Calculated properties

- ordered Si0.5Ge0.5 (R-3m): DFT-PBEsol volume of the unit cell (hexagonal axes, 12 atoms) 257.4 Å³
- Hf2GaAs3 (P-4m2): DFT-PBEsol unit cell volume 108.2 Å³, number of formula units Z 1